First-principles data

CaBe2N2 (space group I4/mcm); LDA; volume of the unit cell: 200.5 Å³; number of formula units Z: 4; volume per atom: 10.02 Å³